{"formula": "Al1 Fe2 Sc2", "sg": "Immm, No. 71", "xc": "r²SCAN", "stiffness matrix element C11 [GPa]": 157, "stiffness matrix element C12 [GPa]": 61.9, "stiffness matrix element C13 [GPa]": 52.4, "stiffness matrix element C22 [GPa]": 173, "stiffness matrix element C23 [GPa]": 46.8, "stiffness matrix element C33 [GPa]": 119}
{"formula": "CoNi2", "sg": "Pm", "xc": "r²SCAN", "stiffness matrix element C46 [GPa]": 20.4}
{"formula": "Hf3Mn4P4", "sg": "Immm", "xc": "r²SCAN", "stiffness matrix element C11 [GPa]": 261, "stiffness matrix element C12 [GPa]": 101, "stiffness matrix element C13 [GPa]": 93.9, "stiffness matrix element C22 [GPa]": 214, "stiffness matrix element C23 [GPa]": 39.9, "stiffness matrix element C33 [GPa]": 295}
{"formula": "CoSi(BO3)2", "sg": "R-3", "xc": "r2SCAN+U", "stiffness matrix element C11 [GPa]": 479, "stiffness matrix element C12 [GPa]": 145, "stiffness matrix element C13 [GPa]": 90.3, "stiffness matrix element C33 [GPa]": 265, "stiffness matrix element C44 [GPa]": 70.3, "stiffness matrix element C14 [GPa]": 19.1}
{"formula": "Pd1 Rh3 Zr4", "sg": "Pm, No. 6", "xc": "r²SCAN", "stiffness matrix element C11 [GPa]": 213, "stiffness matrix element C12 [GPa]": 156, "stiffness matrix element C13 [GPa]": 150, "stiffness matrix element C22 [GPa]": 232, "stiffness matrix element C23 [GPa]": 127, "stiffness matrix element C33 [GPa]": 147}
{"formula": "Cr3 Hf2 Ir1", "sg": "P63/mmc, No. 194", "xc": "r²SCAN", "stiffness matrix element C11 [GPa]": 222, "stiffness matrix element C12 [GPa]": 87.7, "stiffness matrix element C13 [GPa]": 90.0, "stiffness matrix element C33 [GPa]": 301, "stiffness matrix element C44 [GPa]": 93.1}
{"formula": "Cs2S2O3·H2O", "sg": "C2/m", "xc": "r²SCAN", "stiffness matrix element C46 [GPa]": 1.5}
{"formula": "La4 P1 S2 Se1", "sg": "P2/m, No. 10", "xc": "r2SCAN+rVV10", "stiffness matrix element C11 [GPa]": 138, "stiffness matrix element C12 [GPa]": 43.8, "stiffness matrix element C13 [GPa]": 62.4, "stiffness matrix element C22 [GPa]": 139, "stiffness matrix element C23 [GPa]": 63.0, "stiffness matrix element C33 [GPa]": 117}
{"formula": "Bi1 In1 Mn1 O6", "sg": "P-31c, No. 163", "xc": "r2SCAN+U", "stiffness matrix element C11 [GPa]": 307, "stiffness matrix element C12 [GPa]": 143, "stiffness matrix element C13 [GPa]": 113, "stiffness matrix element C33 [GPa]": 189, "stiffness matrix element C44 [GPa]": 78.3, "stiffness matrix element C15 [GPa]": 1.0}
{"formula": "Au1 O6 Sc1 Sr2", "sg": "Fm-3m, No. 225", "xc": "r²SCAN", "stiffness matrix element C11 [GPa]": 314, "stiffness matrix element C12 [GPa]": 80.3, "stiffness matrix element C44 [GPa]": 75.4}
{"formula": "Cl7 Cs3 Mg2", "sg": "I4/mmm, No. 139", "xc": "r2SCAN+rVV10", "stiffness matrix element C11 [GPa]": 52.6, "stiffness matrix element C12 [GPa]": 17.6, "stiffness matrix element C13 [GPa]": 16.2, "stiffness matrix element C33 [GPa]": 52.3, "stiffness matrix element C44 [GPa]": 4.1, "stiffness matrix element C66 [GPa]": 21.6}
{"formula": "Hf5 In1", "sg": "P-62m, No. 189", "xc": "r²SCAN", "stiffness matrix element C11 [GPa]": 193, "stiffness matrix element C12 [GPa]": 64.0, "stiffness matrix element C13 [GPa]": 71.2, "stiffness matrix element C33 [GPa]": 201, "stiffness matrix element C44 [GPa]": 62.5}
{"formula": "C20H30N8O8", "sg": "P-1, No. 2", "xc": "r2SCAN+rVV10", "stiffness matrix element C44 [GPa]": 6.5, "stiffness matrix element C55 [GPa]": 3.4, "stiffness matrix element C66 [GPa]": 3.5, "stiffness matrix element C14 [GPa]": 1.8, "stiffness matrix element C15 [GPa]": -1.7, "stiffness matrix element C16 [GPa]": 0.2}
{"formula": "TiVSe4", "sg": "P2/m", "xc": "r2SCAN+rVV10", "stiffness matrix element C11 [GPa]": 115, "stiffness matrix element C12 [GPa]": 28.8, "stiffness matrix element C13 [GPa]": 20.4, "stiffness matrix element C22 [GPa]": 121, "stiffness matrix element C23 [GPa]": 17.8, "stiffness matrix element C33 [GPa]": 34.9}
{"formula": "β-SbO2", "sg": "C2/c", "xc": "r²SCAN", "stiffness matrix element C11 [GPa]": 271, "stiffness matrix element C12 [GPa]": 54.5, "stiffness matrix element C13 [GPa]": 53.6, "stiffness matrix element C22 [GPa]": 195, "stiffness matrix element C23 [GPa]": 67.2, "stiffness matrix element C33 [GPa]": 180}
{"formula": "Ca3 P2 Pd1", "sg": "Pnma, No. 62", "xc": "r²SCAN", "stiffness matrix element C44 [GPa]": 38.0, "stiffness matrix element C55 [GPa]": 29.7, "stiffness matrix element C66 [GPa]": 36.0}
{"formula": "Y3CuSnSe7", "sg": "P63", "xc": "r²SCAN", "stiffness matrix element C11 [GPa]": 96.7, "stiffness matrix element C12 [GPa]": 38.9, "stiffness matrix element C13 [GPa]": 39.6, "stiffness matrix element C33 [GPa]": 65.6, "stiffness matrix element C44 [GPa]": 25.2}
{"formula": "Cl1 O4 Rb1", "sg": "Pnma, No. 62", "xc": "r²SCAN", "stiffness matrix element C44 [GPa]": 3.3, "stiffness matrix element C55 [GPa]": 8.7, "stiffness matrix element C66 [GPa]": 10.0}
{"formula": "C14H26Mo2N3NaO17", "sg": "P1, No. 1", "xc": "r2SCAN+U+rVV10", "stiffness matrix element C44 [GPa]": 12.7, "stiffness matrix element C55 [GPa]": 12.5, "stiffness matrix element C66 [GPa]": 8.0, "stiffness matrix element C14 [GPa]": 0.4, "stiffness matrix element C15 [GPa]": -1.4, "stiffness matrix element C16 [GPa]": -3.5}
{"formula": "Mg1 Pt1 Ru1 Sn1", "sg": "Pmmm, No. 47", "xc": "r²SCAN", "stiffness matrix element C44 [GPa]": 92.8, "stiffness matrix element C55 [GPa]": 84.9, "stiffness matrix element C66 [GPa]": 102}
{"formula": "C14H24Cu2O18", "sg": "P-1", "xc": "r2SCAN+rVV10", "stiffness matrix element C45 [GPa]": 3.2, "stiffness matrix element C46 [GPa]": -0.3, "stiffness matrix element C56 [GPa]": 2.1}
{"formula": "Al1 Bi1 Se2", "sg": "C2/c, No. 15", "xc": "r2SCAN+rVV10", "stiffness matrix element C11 [GPa]": 212, "stiffness matrix element C12 [GPa]": 20.9, "stiffness matrix element C13 [GPa]": 25.9, "stiffness matrix element C22 [GPa]": 111, "stiffness matrix element C23 [GPa]": 40.0, "stiffness matrix element C33 [GPa]": 111}
{"formula": "LaNbO4", "sg": "I41/a", "xc": "r²SCAN", "remark": "elastically unstable", "stiffness matrix element C16 [GPa]": -39.4}
{"formula": "Fe1 O4 Rh1", "sg": "P21/c, No. 14", "xc": "r2SCAN+U", "stiffness matrix element C11 [GPa]": 305, "stiffness matrix element C12 [GPa]": 152, "stiffness matrix element C13 [GPa]": 144, "stiffness matrix element C22 [GPa]": 212, "stiffness matrix element C23 [GPa]": 154, "stiffness matrix element C33 [GPa]": 380}